Formula; Space group; Functional; Remark; Result
Co3Cd2; P4/mmm; r²SCAN; -; "cell volume V 146.9 Å³; number of formula units Z 2"
WMo2Si6; C222, #21; GGA-PBEsol; -; volume of the unit cell (Z = 2) 238.2 Å³
Mo6GaAs; Pm-3, #200; GGA-PBE; -; "unit cell volume 121.7 Å³; number of formula units Z 1; volume per atom 15.21 Å³"
ZrPtGe; Pnma, #62; r²SCAN; -; "conventional cell volume 205.5 Å³; number of atoms in the cell 12; volume per atom 17.13 Å³"
Ta2WAl; P4/mmm; HSE; -; "unit cell volume (4 atoms) 67.03 Å³; volume per atom 16.76 Å³"
18R-ZnS; R3m; GGA-PBEsol; -; "cell volume (hexagonal axes) 691.2 Å³; number of atoms in the cell 36"
zinc-blende GaAs; F-43m; PET-MAD-S 1.6 (machine-learned potential); -; "unit cell volume (Z = 4) 182.6 Å³; volume per atom 22.82 Å³"
WCo3Si8; Cmmm, #65; GFN1-xTB (tight binding); doubtful: it relaxed to a cell whose proportions differ from the given one's by over 8%; "conventional cell volume 358.6 Å³; number of formula units Z 2"
Pb2HfTiO6; P4mm, #99; GGA-PBE; -; "volume of the unit cell 138.5 Å³; number of formula units Z 1"
LaHf2Zn3In6; C2/m, #12; r2SCAN+D3(BJ)-ATM+SOC; -; unit-cell volume (Z = 2) 505.5 Å³
MgVO2; R-3m, #166; r2SCAN+U+rVV10; -; unit-cell volume (hexagonal axes, 12 atoms) 115.0 Å³
ZrTiWMn3; P63mc; r²SCAN; -; cell volume (Z = 2) 187.0 Å³
SrV4O8; C2/m, #12; r2SCAN+U; -; "unit-cell volume (26 atoms) 354.1 Å³; volume per atom 13.62 Å³"
CsCuAs; C2/m, #12; GGA-PBEsol; -; unit cell volume (12 atoms) 359.6 Å³
Ba2CdAs2; Ibam, #72; MACE-MPA-0 (machine-learned potential); -; unit cell volume (20 atoms) 664.6 Å³
Ti2VAu; P4/mmm, #123; HSE; -; "volume of the conventional unit cell 62.91 Å³; number of atoms in the cell 4; volume per atom 15.73 Å³"